DFT results

[DFT-r2SCAN] Ag2HoGdO4 (P-3m1): effective mass of holes in the a–b plane = 2.1 m₀, hole effective mass along c = 8.7 m₀
[DFT-r2SCAN] Cr2AgYO8 (I-4m2): effective mass of holes in the a–b plane = 3.7 m₀, hole effective mass along c = 4.4 m₀
[DFT-r2SCAN] EuNa3F7 (Cm): m_h* (∥ a) = 4.0 m₀, effective hole mass parallel to b = 4.8 m₀, hole effective mass perpendicular to the ab plane = 15 m₀
[r²SCAN+rVV10] C14H14O3P2S (P-1): valence-band hole effective mass at an angle of 10° to a = 7.0 m₀, hole effective mass m_h* at 18° from [010] = 13 m₀
[DFT-r2SCAN] marcasite-type RuAs2: m_h* (∥ a) = 0.35 m₀, effective hole mass parallel to b = 0.41 m₀, hole effective mass along c = 0.41 m₀
[r²SCAN+U] CoYbRbO3 (Cmcm): m_h* (∥ a) = 1.5 m₀, hole effective mass along c = 1.9 m₀
[r²SCAN+U+rVV10] Sn3CrBr2Cl6 (C2/m): effective hole mass parallel to b = 0.87 m₀, hole effective mass along c = 1.4 m₀
[r²SCAN+rVV10] C10H18N2O6Zn2 (P21/c): effective hole mass parallel to b = 1.4 m₀, valence-band hole effective mass at an angle of 6° to a = 3.4 m₀, m_h at 6° to the (001) plane normal = 9.7 m₀